At the r2SCAN+rVV10 with HSE06 band edges level, a tetragonal TaRu(101) contact to rhombohedral LiNbO3(11-20) (remark: this method failed a lab check: a barrier's change between two metals on one substrate) shows a Schottky barrier height for electrons of 0.950 eV and a Schottky barrier height for holes of 4.09 eV. According to r²SCAN, tetragonal In4As3S (space group No. 121) has a λep of 0.43, a partial λ of the lowest three phonon branches relative to λ_tot of 30 %, a superconducting transition temperature of 0.24 K, an anisotropic superconducting transition temperature of 0.26 K, a McMillan Tc of 0.32 K and an Allen–Dynes Tc of 0.32 K. According to r²SCAN, ZnMnPa2O8 (space group C2) has a principal EFG component Vzz at the Zn site of -4.75 ×10²¹ V/m², an asymmetry parameter η of the Zn EFG tensor of 0.05, a magnitude of CQ(Zn) of 14.0 MHz, a highest pure quadrupole resonance frequency of zinc of 4.20 MHz, a principal EFG component Vzz at the Mn site of -2.22 ×10²¹ V/m² and an asymmetry parameter η of the Mn EFG tensor of 0.37. At the r²SCAN level, monoclinic Ca8Ga2Al (space group No. 12) shows a plasma frequency of 1.63 eV, a Fermi velocity vF (rms) of 3.39 ×10⁵ m/s, a ρλ of 65.7 ×10⁻¹⁶ Ω m², a minimum plasma frequency of 1.04 eV, a largest intraband plasma frequency of 2.12 eV and an electrical resistivity times electron mean free path (ρ·λ) for transport along the best axis of 39.9 ×10⁻¹⁶ Ω m². At the r²SCAN level, tetragonal V5Cr4Ir (space group No. 123) shows a N(EF) of 0.64 per eV per atom. At the r²SCAN level, ScHfNi (space group Pnma) shows a real part of the dielectric constant at a wavelength of 633 nm of 2.7 and an optical dielectric constant (imaginary part, 633 nm) of 18. At the r2SCAN+rVV10 level, hexagonal bismuth tellurium chloride (BiTeCl) (space group No. 186) (at 300 K) shows a force from third-order IFCs as % of that from second-order IFCs at classical thermal displacements of 19, a four-phonon scattering as a percentage of all scattering of heat-carrying phonons of 13 and a Wigner coherence term as a percentage of total κL of 2. According to r²SCAN, hexagonal La3CuAg2In3 (space group No. 189) has a real part of the dielectric constant at a wavelength of 633 nm of -3.9 and an optical dielectric constant (imaginary part, 633 nm) of 22. According to r²SCAN, Ca3Au4In2 (space group C2/m) (remark: metallic, and in good metals electrons carry most of the heat) has a bulk modulus divided by modulus of rigidity of 3.42, a longitudinal speed of sound of 3.06 km s⁻¹, a transverse sound velocity of 1.40 km s⁻¹, an average sound speed v_avg of 1.58 km s⁻¹, a θ_Debye of 164 K and an amorphous limit of the lattice thermal conductivity of 0.39 W/m-K. According to PBEsol, Nb6InSn (space group Pm-3) has a lowest optical phonon frequency at Γ (imaginary shown as negative) of 39.44 1/cm. According to rVV10, Ta2NbGeSi5 (space group C2) has a density of states N(E) averaged over approximately EF ± 0.2 eV of 0.365 states/eV per atom. According to PET-OMat-S (machine-learned potential), NaBaAgTiS4 (space group I-4) has a lowest optical phonon frequency at Γ (imaginary shown as negative) of 21.52 1/cm. According to r²SCAN, tetragonal silver gallium germanium sulfide (AgGaGeS4) (space group No. 82) has an E_f of -0.54 eV per atom. At the r²SCAN level, orthorhombic CaAgZn (space group No. 46) shows a principal EFG component Vzz at the Ca site of 0.58 ×10²¹ V/m², an asymmetry parameter η of the Ca EFG tensor of 0.62, a magnitude of CQ(Ca) of 0.577 MHz, a highest pure quadrupole resonance frequency of calcium of 0.119 MHz, a principal EFG component Vzz at the Ag site of 5.15 ×10²¹ V/m² and an asymmetry parameter η of the Ag EFG tensor of 0.63. According to r2SCAN shifted to the HSE06 gap, tetragonal CuAl5Se8 (space group No. 111) has a zero-frequency electronic refractive index of 2.40, a high-frequency relative permittivity of 5.74, an optical constant n at 589 nm of 2.53, an optical birefringence (λ → ∞) of 0.061, a birefringence (λ = 589 nm) of 0.082 and an energy at which direct absorption first reaches 1 per micrometre of 2.63 eV. According to r²SCAN, orthorhombic Cu2Sc2O5 (space group No. 33) has a C44 of 64.9 GPa, a C55 of 83.3 GPa and a C66 of 40.3 GPa.